Q: What does PBE give for trigonal Co₂PtSi₆ (space group P3̄m1)?
A: The unit cell volume is 125.4 Å³ and the number of atoms in the cell is 9.

Task: estimate the PBEsol result for triclinic Ba₈Ga₃ (space group P1̄).
Answer: unit-cell volume (22 atoms) 864.6 Å³

Q: What does r2SCAN give for monoclinic Ta₂NbO₈ (space group P2)?
A: The unit cell volume (22 atoms) is 292.6 Å³.

Q: What does r2SCAN+rVV10 give for WZ AlAs?
A: The volume of the conventional unit cell is 90.97 Å³, the number of atoms in the cell is 4 and the volume per atom is 22.74 Å³.

Task: estimate the PBEsol result for Sc6Bi2SbS3 (space group C2/m).
Answer: cell volume V 501.1 Å³ and number of formula units Z 2

Q: What does r2SCAN give for monoclinic Sc₂Te₃ (space group C2/m)?
A: The unit cell volume (20 atoms) is 605.6 Å³.

Task: estimate the HSE06 result for rhombohedral SnTe (space group R3m).
Answer: unit cell volume (hexagonal axes, 6 atoms) 194.6 Å³

Task: estimate the r2SCAN result for orthorhombic Li₂Cu₂O₃ (space group Immm).
Answer: cell volume 150.6 Å³, number of atoms in the cell 14 and volume per atom 10.76 Å³